Calculations on LaPS4 (I-4, tetragonal) with DFT (PBEsol) yield an energy of formation of -1.06 eV/atom.
With DFT (r2SCAN), we obtain for NaNbN2 (Cm) (no spin) a density of 4.94 g/cm³ and a cohesive energy of 5.26 eV/atom.